La7Ag2Te2 in Imm2 by DFT (r2SCAN) → mean Bader basin volume (La) 30.8 Å³, mean Bader basin volume (Ag) 36.3 Å³, mean Bader basin volume (Te) 41.4 Å³
Sc6TeSe3 in P21/m by DFT (r2SCAN) → mean Bader basin volume (Sc) 16.0 Å³, mean Bader basin volume (Te) 36.5 Å³, mean Bader basin volume (Se) 30.4 Å³
monoclinic PuTlRb₂Se₄ in P2/m by r2SCAN+rVV10 → mean Bader basin volume (Rb) 28.8 Å³, mean Bader basin volume (Tl) 24.4 Å³, mean Bader basin volume (Pu) 21.0 Å³, mean Bader basin volume (Se) 36.9 Å³
tetragonal BeO in P4₂/mnm by DFT (r2SCAN) → mean Bader basin volume (Be) 1.4 Å³, mean Bader basin volume (O) 12.9 Å³
MnPd5In4 in P4/mmm by DFT (r2SCAN) → mean Bader basin volume (Mn) 11.7 Å³, mean Bader basin volume (Pd) 18.6 Å³, mean Bader basin volume (In) 16.2 Å³
triclinic Au₂Pd₄Mn in P1 by DFT (r2SCAN) → mean Bader basin volume (Mn) 10.9 Å³, mean Bader basin volume (Pd) 15.7 Å³, mean Bader basin volume (Au) 17.8 Å³
RbGaAl2I8 in P-3 by r2SCAN+rVV10 → mean Bader basin volume (Rb) 35.2 Å³, mean Bader basin volume (Ga) 24.1 Å³, mean Bader basin volume (Al) 6.8 Å³, mean Bader basin volume (I) 53.1 Å³
cubic PbAgLi₂ in F4̄3m by DFT (r2SCAN) → mean Bader basin volume (Li) 4.0 Å³, mean Bader basin volume (Ag) 28.9 Å³, mean Bader basin volume (Pb) 37.9 Å³
orthorhombic CClF₃ in Cmc2₁ by r2SCAN+rVV10 → mean Bader basin volume (C) 2.7 Å³, mean Bader basin volume (Cl) 28.8 Å³, mean Bader basin volume (F) 14.8 Å³
hexagonal Hg₂Dy in P6/mmm by DFT (r2SCAN) → mean Bader basin volume (Dy) 18.2 Å³, mean Bader basin volume (Hg) 26.3 Å³
tetragonal Bi₄Pd₁₅La in P4/mmm by DFT (r2SCAN) → mean Bader basin volume (La) 17.9 Å³, mean Bader basin volume (Pd) 17.1 Å³, mean Bader basin volume (Bi) 19.0 Å³
monoclinic RbCmW₂O₈ in C2/c by DFT (r2SCAN) → mean Bader basin volume (Rb) 23.3 Å³, mean Bader basin volume (Cm) 16.7 Å³, mean Bader basin volume (W) 9.2 Å³, mean Bader basin volume (O) 13.6 Å³